Simulation summary

trigonal PbSiC₂ [P3m1, trigonal] was studied in PBEsol, where its volume of the unit cell (8 atoms) equals 111.9 Å³ and its volume per atom equals 13.99 Å³.
Within r2SCAN+rVV10, tetragonal CsZn₄P₃ [P4/mmm, tetragonal] is found to have a conventional cell volume of 167.8 Å³, a number of atoms in the cell of 8 and a volume per atom of 20.98 Å³.
Within PBEsol, orthorhombic Fr₄Au₄SeS₃ [Imm2, orthorhombic] is found to have a unit cell volume of 836.7 Å³ and a number of formula units Z of 2.
Within PBE+U, triclinic CsBe₃FeF₉ [P1, triclinic] is found to have a cell volume of 418.6 Å³ and a number of formula units Z of 2.
Within r2SCAN, monoclinic Mn₃PdS₆ [C2/m, monoclinic] is found to have a cell volume of 364.6 Å³ and a number of atoms in the cell of 20.
rhombohedral Y₂Sc₃In₂N₇ [R3m, rhombohedral] was studied in PET-OMat-S (machine-learned potential), where its unit cell volume (hexagonal axes) equals 539.5 Å³ and its number of atoms in the cell equals 42.
monoclinic Ge₃Se₄ [C2/m, monoclinic] was studied in r2SCAN, where its unit cell volume (14 atoms) equals 322.3 Å³ and its volume per atom equals 23.02 Å³.
In5AlP6 [R3] was studied in SevenNet-0 (machine-learned potential), where its unit-cell volume (hexagonal axes, Z = 3) equals 911.9 Å³.